First-principles data

## Cs2Mo3O10 [C2/c]
DFT (r2SCAN) results
depth of the self-trapped electron's level: 1.80 eV
electron self-trapping energy: 0.81 eV
self-trapping energy of an electron on a metal or metalloid: 0.81 eV